Calculated properties

formula	space group	case	functional	result
MgMnSi	P4/nmm	+1.2% uniaxial strain along [001]	rVV10	density of states within about 0.2 eV of the Fermi energy 0.547 states/eV per atom; spin polarization around the Fermi energy -5.31 %; largest on-site spin moment 1.858 Bohr magnetons; MAE (positive for easy axis) 0.078 meV per atom; MAE density (easy axis if positive) 0.801 MJ/m³; m_L (most magnetic element) 0.031 Bohr magnetons
ZrAu2Al	P63/mmc	-	PBEsol	density of states within about 0.2 eV of the Fermi energy 0.490 states/eV per atom
ReB2-type WB2 (10-10) surface	-	5.0 Å film	LDA	density of states within about 0.2 eV of the Fermi energy 0.499 states/eV per atom
Lu2BiTe	#166	-	rVV10+U	density of states within about 0.2 eV of the Fermi energy 0.443 states/eV per atom; mean Fermi speed 5.994 10⁵ m/s